DFT results

## Ta5Si3 (space group Fmmm, No. 69), Bi-on-Si substitution (9-fold site), 1/12 substitution
r2SCAN+rVV10 results
average DOS within approximately ±0.4 eV of the Fermi level: 0.383 states/eV per atom

## Ti2NiAl3 (space group P6_3/mmc, No. 194)
r2SCAN+SOC results
average DOS within approximately ±0.4 eV of the Fermi level: 0.557 states/eV per atom
largest local magnetic moment (spin contribution): 0.864 μB
maximum absolute m_orb over all atomic sites: 0.016 μB